Simulation summary

formula	symmetry	theory	result	lab value
IrNi₃Y₂P₄	P4̄m2, tetragonal	r²SCAN	shear modulus 58.6 GPa; tensile modulus 157 GPa; Poisson's coefficient ν 0.34; mass density 7.60 g/cc; bulk modulus (K) 164 GPa; universal anisotropic index 1.1	-
LaIr2Zn5	Immm	r²SCAN	shear modulus 31.0 GPa; tensile modulus 81.8 GPa; Poisson's coefficient ν 0.32; mass density 9.85 g/cc; bulk modulus (K) 76.1 GPa; universal anisotropic index 0.74	-
V2NiGa	Immm	r²SCAN	shear modulus 71 GPa; tensile modulus 184 GPa	-
Ti4GeSi7	P-1	r²SCAN	shear modulus 110 GPa; tensile modulus 259 GPa; Poisson's coefficient ν 0.17; mass density 4.42 g/cc; bulk modulus (K) 128 GPa; universal anisotropic index 0.28	-
beta1-Ni₃Si	-	r²SCAN	shear modulus 117 GPa; tensile modulus 303 GPa	Young's modulus 139.3 GPa
SnGeO4	Cmmm	r²SCAN	shear modulus 118 GPa; tensile modulus 302 GPa	-
ZnPd₂Sc	I4/mmm, tetragonal	r²SCAN	shear modulus 52.1 GPa; tensile modulus 139 GPa; Poisson's coefficient ν 0.33; mass density 8.60 g/cc; bulk modulus (K) 140 GPa; universal anisotropic index 1.2	-
Ir₃RuY₂P₄	P4̄m2, tetragonal	r²SCAN	shear modulus 79.9 GPa; tensile modulus 211 GPa; Poisson's coefficient ν 0.32; mass density 10.2 g/cc; bulk modulus (K) 198 GPa; universal anisotropic index 0.18	-
Pr3Co3Ga	Cmcm	r²SCAN	shear modulus 17.8 GPa; tensile modulus 48.9 GPa; Poisson's coefficient ν 0.38; mass density 7.44 g/cc; bulk modulus (K) 66.9 GPa; universal anisotropic index 0.61	-
Al₃AuFe₂	P4/mmm, tetragonal	r²SCAN	shear modulus 71.6 GPa; tensile modulus 181 GPa; Poisson's coefficient ν 0.26; mass density 8.09 g/cc; bulk modulus (K) 128 GPa; universal anisotropic index 0.54	-
Zn₂Rh₂Y	P4/mbm, tetragonal	r²SCAN	shear modulus 56.6 GPa; tensile modulus 150 GPa; Poisson's coefficient ν 0.32; mass density 8.85 g/cc; bulk modulus (K) 141 GPa; universal anisotropic index 0.26	-
Pt2CuAl	I4/mmm	r²SCAN	shear modulus 80.5 GPa; tensile modulus 215 GPa; Poisson's coefficient ν 0.33; mass density 14.5 g/cc; bulk modulus (K) 217 GPa; universal anisotropic index 0.78	-